Task: estimate the r2SCAN+D3(BJ)-ATM result for Mg₃YSc₃ in #176.
Answer: cell volume V 347.0 Å³ and number of atoms in the cell 14

Task: estimate the r²SCAN result for ThTiSi3 in P63/mmc.
Answer: cell volume V (10 atoms) 185.9 Å³

Q: What does GGA-PBEsol give for GaAl₄As₄Sb in #160?
A: The cell volume V (hexagonal axes, 30 atoms) is 718.2 Å³.

Q: What does PET-OMAD-S (machine-learned potential) give for altaite (PbTe)?
A: The cell volume V (8 atoms) is 267.1 Å³.

Q: What does PET-OMat-S (machine-learned potential) give for Nb₄W in #166?
A: The cell volume V (hexagonal axes) is 266.8 Å³ and the number of atoms in the cell is 15.

Task: estimate the GGA-PBEsol result for GaAlAs2 in Pmc21.
Answer: cell volume V 182.6 Å³ and number of atoms in the cell 8

Task: estimate the r²SCAN result for Li₂AlNb₂VO₁₀ in #87.
Answer: cell volume V 1500 Å³ and number of formula units Z 8

Q: What does GGA-PBEsol give for V2MnOs in P4/mmm?
A: The cell volume V is 49.61 Å³ and the number of formula units Z is 1.

Task: estimate the r²SCAN result for CdZr3Se in Cmcm.
Answer: cell volume V 446.5 Å³ and number of atoms in the cell 20

Task: estimate the r2SCAN+rVV10 result for B₃ON₂F in #4.
Answer: cell volume V (Z = 4) 285.3 Å³

Task: estimate the r2SCAN+U result for Cs₃CuO₃ in #14.
Answer: cell volume V 633.6 Å³, number of atoms in the cell 28 and volume per atom 22.63 Å³

Task: estimate the GFN1-xTB (tight binding) result for fcc Ag.
Answer: cell volume V (4 atoms) 75.62 Å³ and volume per atom 18.91 Å³